DFT results

hexagonal Al<sub>2</sub>BeC<sub>2</sub> in P6<sub>3</sub>/mmc; DFT-r2SCAN; unit cell volume (Z = 2) 101.3 Å³
triclinic NbTeS<sub>4</sub> in P-1; r2SCAN+rVV10; unit cell volume 287.8 Å³; number of atoms in the cell 12; volume per atom 23.98 Å³